We ran MS-PBEl on calcium iridium germanide (CaIr₂Ge₂) (No. 69) and found that its volume of the unit cell (Z = 4) is 357.6 Å³. We ran PET-OMat-S (machine-learned potential) on Hf2CN (R-3m) and found that its unit cell volume (hexagonal axes, Z = 3) is 145.4 Å³. When NaGeH (P21/m) is calculated with HSE06, the conventional cell volume (Z = 2) is 107.1 Å³. When yttrium sulfide (Y₂S₃) (No. 164) is calculated with r2SCAN, the volume of the conventional unit cell is 117.5 Å³, the number of atoms in the cell is 5 and the volume per atom is 23.51 Å³. We ran r2SCAN on Al₆N₃As₂Sb (No. 8) and found that its volume of the conventional unit cell is 392.9 Å³ and its number of formula units Z is 2. When yttrium niobium platinum silicide (Y₂NbPt₃Si₄) (No. 115) is calculated with r2SCAN, the unit cell volume (Z = 1) is 177.0 Å³ and the volume per atom is 17.70 Å³. When Ac₃NS₃ (No. 176) is calculated with r2SCAN, the unit cell volume (Z = 2) is 440.0 Å³. We ran PET-OMAD-S (machine-learned potential) on the Ca-Nb-Pt compound CaNb₂Pt₂ (No. 69) (remark: doubtful: it relaxed to a cell whose proportions differ from the given one's by over 8%) and found that its cell volume (Z = 4) is 394.1 Å³.